Calculations on Ca₂SSe (I4̄2d, #122) with r2SCAN meta-GGA yield a volume of the unit cell of 531.7 Å³, a number of formula units Z of 4 and a volume per atom of 33.23 Å³.

With PET-OMAD-S (machine-learned potential), we obtain for BaSrPt₂Ge₆ (Amm2, #38) a volume of the unit cell of 413.6 Å³ and a number of atoms in the cell of 20.

With r2SCAN+U, we obtain for Mg₂MoO₄ (Cmmm, #65) a volume of the unit cell of 158.5 Å³ and a number of formula units Z of 2.

Calculations on ZnCl₂ (Pnnm, #58) with GGA-PBEsol yield a volume of the unit cell (Z = 2) of 121.8 Å³.

With r2SCAN meta-GGA, we obtain for Ca3Al2Sb4 (C2/c) a volume of the unit cell (Z = 4) of 1072 Å³.

With DFT-LDA, we obtain for CaGe₂ (I4/mmm, #139) a volume of the unit cell of 137.9 Å³ and a number of atoms in the cell of 6.

Calculations on CdSn₂Te₂Se (C2, #5) with GGA-PBEsol yield a volume of the unit cell of 675.4 Å³ and a number of atoms in the cell of 24.

With HSE12s+SOC, we obtain for Ti3Cu2 (I4/mmm) a volume of the unit cell of 149.2 Å³ and a number of formula units Z of 2.

With GGA-PBEsol, we obtain for PtIn (R-3m) a volume of the unit cell (hexagonal axes) of 104.6 Å³ and a number of formula units Z of 3.

With PET-OMAD-S (machine-learned potential), we obtain for Hf₅C₃P₂ (R3̄m, #166) a volume of the unit cell (hexagonal axes) of 427.7 Å³ and a number of formula units Z of 3.

With GGA-PBE, we obtain for MgCdZnO₃ (P3m1, #156) a volume of the unit cell (6 atoms) of 66.44 Å³.

Calculations on SmRu₂Si₂ (I4/mmm, #139) with DFT-LDA yield a volume of the unit cell (Z = 2) of 162.7 Å³ and a volume per atom of 16.27 Å³.

Calculations on La₂PtZn (P2₁/m, #11) with revTPSS yield a volume of the unit cell (Z = 2) of 203.9 Å³.

With GGA-PBE, we obtain for TaPbS₂ (P6₃/mmc, #194) a volume of the unit cell of 179.0 Å³ and a number of formula units Z of 2.

Calculations on Ca₂AuZn₃ (Cm, #8) with r2SCAN meta-GGA yield a volume of the unit cell of 250.6 Å³, a number of formula units Z of 2 and a volume per atom of 20.88 Å³.

Calculations on rhombohedral CsGeBr3 (R3m) with revPBE (remark: it relaxed far from the starting structure) yield a volume of the unit cell (hexagonal axes) of 728.4 Å³, a number of formula units Z of 3 and a volume per atom of 48.56 Å³.

Calculations on Cs₂KScBr₆ (Fm3̄m, #225) with r2SCAN+rVV10 yield a volume of the unit cell of 1470 Å³ and a number of atoms in the cell of 40.

With r2SCAN meta-GGA, we obtain for Na₄Pt₇Ga₆ (Im3̄m, #229) a volume of the unit cell of 570.9 Å³, a number of atoms in the cell of 34 and a volume per atom of 16.79 Å³.

Calculations on Fe₆Cd₂CN (P4/mmm, #123) with GGA-PBE yield a volume of the unit cell (10 atoms) of 118.9 Å³.

With r2SCAN meta-GGA, we obtain for wurtzite-derived ZnTiN₂ a volume of the unit cell of 191.4 Å³ and a number of atoms in the cell of 16.

Calculations on Zr₃PbC₂Bi (P2/m, #10) with r2SCAN meta-GGA yield a volume of the unit cell of 284.2 Å³ and a number of atoms in the cell of 14.

With r2SCAN meta-GGA, we obtain for Sc₁₁ThN₁₂ (P4/mmm, #123) a volume of the unit cell of 289.4 Å³ and a number of atoms in the cell of 24.

Calculations on Si₃C₂Sn (P3m1, #156) with r2SCAN meta-GGA yield a volume of the unit cell of 183.1 Å³ and a number of formula units Z of 2.

Calculations on MnPd₃Cu₄ (Immm, #71) with r2SCAN meta-GGA yield a volume of the unit cell of 212.2 Å³, a number of formula units Z of 2 and a volume per atom of 13.26 Å³.

Calculations on Al₂PAs (R3̄m, #166) with GFN1-xTB (tight binding) yield a volume of the unit cell (hexagonal axes) of 201.5 Å³ and a number of formula units Z of 3.

With PET-OMat-S (machine-learned potential), we obtain for Cs2CuNiCl6 (P-3m1) a volume of the unit cell (10 atoms) of 278.9 Å³ and a volume per atom of 27.89 Å³.

Calculations on CaLa₂Au₈ (C2/m, #12) with r2SCAN meta-GGA yield a volume of the unit cell of 498.3 Å³ and a number of formula units Z of 2.

Calculations on VSbO₅ (Cc, #9) with r2SCAN+U yield a volume of the unit cell of 304.6 Å³ and a number of atoms in the cell of 28.

Calculations on RbAu(IO₃)₄ (P1, #1) with r2SCAN meta-GGA yield a volume of the unit cell of 308.9 Å³, a number of atoms in the cell of 18 and a volume per atom of 17.16 Å³.

Calculations on MnCo4Ni3 (P-4m2) with GGA-PBEsol yield a volume of the unit cell (Z = 1) of 84.54 Å³ and a volume per atom of 10.57 Å³.

Calculations on NbP (I4₁md, #109) with GGA-PBEsol yield a volume of the unit cell (8 atoms) of 124.3 Å³ and a volume per atom of 15.54 Å³.

Calculations on SrSi2 (P4332) with r2SCAN+D4 yield a volume of the unit cell (12 atoms) of 276.8 Å³.